Ba6AgIn (P-6m2) by PBEsol -> volume of the unit cell (Z = 1) 325.8 Å³
MgRhCuGa (Pmmm) by optB86b-vdW -> unit-cell volume (Z = 1) 56.17 Å³